{"formula": "MgPdAs", "sg": "F-43m", "case": "spin-orbit: if heavy", "xc": "linear response in r2SCAN", "r2SCAN e-ph coupling parameter λ (incl. SOC correction, if any)": 0.71}
{"formula": "Ni3Si", "sg": "Pm-3m", "xc": "linear response in r2SCAN", "r2SCAN e-ph coupling parameter λ (incl. SOC correction, if any)": 0.13}